DFT results

At the r2SCAN+rVV10 level, NiMn$_2$NbO$_6$ [P1] shows a unit cell volume of 106.8 Å³ and a number of formula units Z of 1. According to r2SCAN, SrAlGeH [P3m1] has a conventional cell volume of 77.71 Å³ and a number of formula units Z of 1. At the PBEsol level, SrLaVO$_4$ [I4mm] shows a volume of the unit cell of 182.8 Å³ and a number of atoms in the cell of 14. According to MACE-MPA-0 (machine-learned potential), B20 CoSi [P213] has a volume of the unit cell (Z = 4) of 85.90 Å³ and a volume per atom of 10.74 Å³. At the optB88-vdW level, ScGeTe [P4/nmm] shows a volume of the conventional unit cell of 138.2 Å³ and a number of formula units Z of 2. At the PBEsol level, CaZnGe [P6$_3$/mmc] shows a conventional cell volume of 125.8 Å³ and a number of formula units Z of 2. At the r2SCAN level, BaHf$_5$Sn$_3$ [Immm] shows a volume of the conventional unit cell (72 atoms) of 1812 Å³. According to PBEsol, Pt6S7O [R32] has a unit-cell volume (hexagonal axes) of 769.6 Å³ and a number of formula units Z of 3.